Computed values

| crystal | space group | system | theory | remark | result |
|---|---|---|---|---|---|
| C₃H₂KN₅O₅ | P2₁/c, monoclinic | - | r2SCAN+rVV10 | - | occupation n_3p per K atom 6.0; band center ε_3p − E_VBM of occupied K states -11.76 eV; occupation n_2p per C atom 1.9; band center ε_2p − E_VBM of occupied C states -5.40 eV; occupation n_2p per O atom 4.3; band center ε_2p − E_VBM of occupied O states -4.08 eV |
| La₂Ni₅Si₃ | Ibam, orthorhombic | - | DFT-r2SCAN | - | real part of the relative permittivity at 633 nm -4.4; imaginary relative permittivity (2nk) at 633 nm 15 |
| MnRhAs₂ | Pmc2₁, orthorhombic | - | DFT-r2SCAN | - | B_0 92 GPa |
| InAlAs (In fraction 0.6875)/Al₀.₅₆₂₅Ga₀.₄₃₇₅As₀.₄₃₇₅Sb₀.₅₆₂₅ heterojunction on a (001) InP substrate | - | - | HSE06 with spin–orbit coupling | - | conduction band lineup (Al₀.₅₆₂₅Ga₀.₄₃₇₅As₀.₄₃₇₅Sb₀.₅₆₂₅ measured from In₀.₆₈₇₅Al₀.₃₁₂₅As) 0.787 eV; valence band lineup (In₀.₆₈₇₅Al₀.₃₁₂₅As measured from Al₀.₅₆₂₅Ga₀.₄₃₇₅As₀.₄₃₇₅Sb₀.₅₆₂₅) -0.341 eV; calculated bandgap of In₀.₆₈₇₅Al₀.₃₁₂₅As 1.003 eV; calculated bandgap of Al₀.₅₆₂₅Ga₀.₄₃₇₅As₀.₄₃₇₅Sb₀.₅₆₂₅ 1.449 eV |
| TlBiSe2 | R-3m | - | r2SCAN+rVV10 | - | energy separation between the two highest valence bands 1.45 eV |
| FePtO₃ | R3̄, rhombohedral | - | CHGNet 0.3.0 (machine-learned potential) | not the ground state | min. optical phonon freq. at Γ (imag. as negative) 149.0 cm⁻¹ |
| Rh₃Zn₂In | P4/mmm, tetragonal | - | DFT-r2SCAN | - | shear modulus of elasticity 83.4 GPa; E-modulus 218 GPa; Poisson's ratio (μ) 0.31; calculated density 10.7 g/cc; K 188 GPa; universal anisotropic index 0.37 |
| Mg₃Zn₄O₇ | R3m, rhombohedral | - | DFT-PBEsol | - | B_0 133 GPa |
| C₁₀H₁₀ClNO | P2₁, monoclinic | - | DFT-HSE06 | - | calculated electronic band gap 2.88 eV |
| Mn₅Sn | Cmmm, orthorhombic | on the lattice of Mn5Ge | DFT-PBEsol | - | mean nearest-neighbour (NN) spacing 2.355 Å; average distance from the Sn site to its 12 nearest neighbors 2.591 Å |
| TiZnAl₂ | P4/mmm, tetragonal | - | DFT-r2SCAN | - | intraband plasma frequency 5.14 eV; v_F,rms 7.17 ×10⁵ m/s; product of resistivity and mean free path 14.3 ×10⁻¹⁶ Ω m²; lowest free-carrier plasma energy 5.01 eV; largest principal plasma frequency 5.39 eV; product of bulk resistivity and mean free path (ρ_0λ) along the optimal axis 13.1 ×10⁻¹⁶ Ω m² |
| Au₂AgZn | P4/mmm, tetragonal | - | DFT-r2SCAN | - | bulk resistivity × MFP, basal plane 8.317 10⁻¹⁶ Ω m²; (ρλ)_c 11.06 10⁻¹⁶ Ω m² |
| vanadium diselenide | P6̄m2, hexagonal | - | r2SCAN+rVV10 | - | layer height h from lowest to highest nucleus 3.17 Å; relaxation strain of the exfoliated layer -0.2 %; stacking period per layer in the parent crystal 6.39 Å; minimum interatomic separation between neighbouring layers 3.75 Å |
| Zr3VFe4 | P4/mmm | - | DFT-r2SCAN | - | shear modulus of elasticity 51.7 GPa; E-modulus 134 GPa; Poisson's ratio (μ) 0.29; calculated density 7.21 g/cc; K 108 GPa; universal anisotropic index 0.46 |
| Mn₇AuN₂ | P4/mmm, tetragonal | - | DFT-r2SCAN | - | occupation n_3d per Mn atom 5.5; band center ε_3d − E_F of occupied Mn states -3.31 eV; occupation n_5d per Au atom 9.6; band center ε_5d − E_F of occupied Au states -5.29 eV; occupation n_2p per N atom 4.4; band center ε_2p − E_F of occupied N states -6.22 eV |
| ScCuSe2 | C2/m | - | r2SCAN+rVV10 | doubtful: it includes the strain energy of another functional's geometry | enthalpy of formation -1.30 eV atom⁻¹ |